{"formula": "RbCd₂As₂H", "sg": "I4mm", "xc": "r2SCAN", "magnetic moment per formula unit [μB]": 0.00}
{"formula": "Fe₄VC₂P", "sg": "I4/mcm", "xc": "PBE", "remark": "another spin order may be lower", "net magnetisation [μB per formula unit]": 3.91}
{"formula": "RhIrGa₂", "sg": "Fm3̄m", "xc": "r2SCAN", "total magnetic moment per formula unit [μB]": 0.00}
{"formula": "MgNiGe₃As₄", "sg": "P6₃/mmc", "xc": "r2SCAN+rVV10", "total magnetic moment per formula unit [μB]": 0.00}
{"formula": "BaCrTe2", "sg": "Pmmn", "xc": "r2SCAN+rVV10", "net moment [μB/formula unit]": 4.0}
{"formula": "Pt₁₀NiPd", "sg": "Cm", "xc": "HSE06", "remark": "doubtful; another spin order may be lower", "magnetic moment [μB/formula unit]": 3.66}
{"formula": "NiPd₃Cu₂In₂", "sg": "C2/m", "xc": "r2SCAN", "net magnetic moment [μB/formula unit]": 0.00}
{"formula": "BaNi2Ge2O8", "sg": "P-3", "xc": "r2SCAN", "total magnetic moment per formula unit [μB]": 0.00}
{"formula": "Zn₂TiON₂", "sg": "Cmc2₁", "xc": "HSE06+D3", "magnetic moment [μB/formula unit]": 0.00}
{"formula": "AcInGe", "sg": "Imma", "xc": "r2SCAN", "magnetic moment per formula unit [μB]": 0.00}
{"formula": "K3Fe(CN)6", "sg": "P21/c", "xc": "r2SCAN", "magnetic moment per formula unit [μB]": 0.00}
{"formula": "Pd₅Pb", "sg": "P3̄m1", "xc": "r2SCAN", "magnetic moment per formula unit [μB]": 0.00}
{"formula": "Ba₂MnGaO₅", "sg": "Ima2", "xc": "PBE+U", "remark": "another spin order may be lower", "total magnetic moment per formula unit [μB]": 4.01}
{"formula": "MgMo6S8", "sg": "R-3", "xc": "r2SCAN", "magnetic moment per formula unit [μB]": 0.00}
{"formula": "ZnNi₂SeO₆", "sg": "Cm", "xc": "r2SCAN+U", "total spin moment [μB per formula unit]": 0.00}
{"formula": "CaHfF6", "sg": "Fm-3m", "xc": "r2SCAN+rVV10", "magnetic moment [μB per formula unit]": 0.00}
{"formula": "Ni₇B₈", "sg": "Immm", "xc": "PBE", "total magnetic moment per formula unit [μB]": 0.00}
{"formula": "BaSn₂Bi", "sg": "Cm", "xc": "PBEsol", "total magnetic moment per formula unit [μB]": 0.00}
{"formula": "zircon-type HoVO₄", "xc": "r2SCAN+rVV10", "remark": "4f moments left out", "total magnetic moment [μB/formula unit]": 0.00}
{"formula": "Ba11Sr4CaO16", "sg": "I4/mmm", "xc": "r2SCAN0", "magnetic moment [μB per formula unit]": 0.00}
{"formula": "Cr₂NF₃", "sg": "Imm2", "xc": "r2SCAN+U", "net moment [μB/formula unit]": 6.0}
{"formula": "Hf2Si3Se", "sg": "Cmcm", "xc": "r2SCAN", "total magnetic moment [μB per formula unit]": 0.00}
{"formula": "RbBiCl₃F", "sg": "Pmma", "xc": "r2SCAN+rVV10", "net moment [μB/formula unit]": 0.00}
{"formula": "ThIrGa", "sg": "P6̄2m", "xc": "r2SCAN", "magnetic moment [μB/formula unit]": 0.00}
{"formula": "NbTe₂", "sg": "R3̄m", "xc": "r2SCAN+rVV10", "remark": "the magnetic order is undecided", "net magnetic moment [μB/formula unit]": 0.00}
{"formula": "Li₃YBi₂", "sg": "P3̄m1", "xc": "r2SCAN+rVV10", "magnetic moment [μB/formula unit]": 0.00}
{"formula": "Ba2Au2GaP", "sg": "P-6m2", "xc": "r2SCAN", "total magnetic moment [μB per formula unit]": 0.00}
{"formula": "HgCd₇Si₈As₄P₁₂", "sg": "P1", "xc": "r2SCANh", "magnetic moment [μB/formula unit]": 0.00}
{"formula": "COSCl₂", "sg": "P2₁/c", "xc": "r2SCAN+D4", "total spin moment per formula unit [μB]": 0.00}
{"formula": "AlZr₃N₅", "sg": "P2₁/m", "xc": "r2SCAN", "net magnetisation [μB per formula unit]": 0.00}
{"formula": "Ca3RuFe2O9", "sg": "P-3m1", "xc": "r2SCAN+rVV10", "remark": "another spin order may be lower", "net magnetisation [μB per formula unit]": 10.39}
{"formula": "La7Rh6", "sg": "P63/m", "xc": "r2SCAN", "total spin moment [μB per formula unit]": 0.00}